Q: What does r²SCAN give for rhombohedral LaNiPdAl in R3m?
A: The density of states at the Fermi level is 0.58 per eV per atom.

Q: What does r²SCAN give for hexagonal CsC$_6$ in P6$_3$/mmc?
A: The density of states at the Fermi level is 0.22 per eV per atom.

Q: What does r²SCAN give for tetragonal PdPt$_2$Cu$_5$ in I4/mmm?
A: The density of states at the Fermi level is 0.28 per eV per atom.

Task: estimate the r²SCAN result for cubic MoFeSb in F$\bar{4}$3m.
Answer: density of states at the Fermi level 0.77 per eV per atom